| Compound | Space group | System | Functional | Remark | CBM depth below vacuum [eV] |
|---|---|---|---|---|---|
| Sr₅Si₂N₆ | C2/c | (111̄) surface, Sr-terminated, with N beneath, from the bulk band edges | r2SCAN meta-GGA | - | 0.15 |
| Sb6SSe3Te5 | Cm | sheet, 2 layers | r2SCAN+D4 | doubtful | 4.43 |
| y-Y₂Si₂O₇ | - | (010) surface, terminated by a half-occupied layer of Y, with 2 O beneath, from the bulk band edges | r2SCAN meta-GGA | - | 0.16 |
| MgGa₂TeSe₃ | P1 | (001) surface, terminated by a half-occupied layer of Ga, with 2 Se beneath, from the bulk band edges | r2SCAN+rVV10 | - | 4.34 |
| Ca₂Mn₃O₈ | C2/m | (110) surface, O-terminated, with O and Ca beneath, from the bulk band edges | r2SCAN+U | - | 3.83 |
| SrCrMn₂F₈ | Cmmm | (100) surface, 10.5-Å-thick slab | HSEsol | not the ground state | 2.83 |
| KIrF6 | - | (11-20) film, about 8 Å thick (on the ordered crystal's own axes), with Cl for the outermost F | HSE06 hybrid DFT | - | 6.68 |
| LaTiSbO₆ | P3̄1c | (101̄0) surface, terminated by a half-occupied layer of La₂O₄, with TiSb beneath, from the bulk band edges | HSE06 hybrid DFT | - | 2.84 |
| Mg₂PbS₃ | P3̄m1 | (112̄0) surface, 3.8-Å-thick slab | HSE06 hybrid DFT | - | 2.68 |
| At₂Br | - | two-dimensional structure | MS1 | - | 4.73 |
| ordered Rb₀.₅K₂.₅P | P3m1 | (112̄0) surface, 11.3-Å-thick slab | r2SCAN meta-GGA | - | 1.99 |
| Na₂PdF₄ | P2₁/c | (001) surface, F-terminated, with Na beneath, from the bulk band edges | HSE06 hybrid DFT | - | 2.78 |
| Mg2SSe | I-42d | (110) surface, 8.2 Å film | HISS | - | 2.87 |
| Sr₆SeTe₅ | C2/m | (010) surface, 13.9-Å-thick slab | r2SCAN meta-GGA | - | 2.50 |
| BaCa₂(CO₃)₂F₂ | Cmcm | (110) surface, O-terminated, with C beneath, from the bulk band edges | HSE06 hybrid DFT | - | 0.18 |
| Sr₄PtO₆ | R3̄c | (112̄0) surface, terminated by 2 Sr, with 2 O beneath, from the bulk band edges | HSE06 hybrid DFT | - | 0.11 |